CaRh6P4 [P-6m2, no. 187] was studied in r²SCAN, where its Poisson ratio equals 0.37, its calculated density equals 8.37 g/cm3 and its K equals 213 GPa.